KBaFeF<sub>6</sub> (P312, no. 149) by r2SCAN+U => energy difference from the first conduction band to the next with the same spin 0.00 eV, valence-band density-of-states effective mass 32 mₑ, effective density of states at the valence band edge at room temperature 4.5e+21 per cm³, splitting between the top valence band and the next same-spin band 0.00 eV